Computed values

Au(001) in contact with C54-structured TiSi2(111) / r2SCAN+rVV10 / W_sep 2.44 J/m^2 / min(W_sep, 2γ_metal) 2.44 J/m^2 / contact angle θ 41 degrees / interface spacing 1.13 Å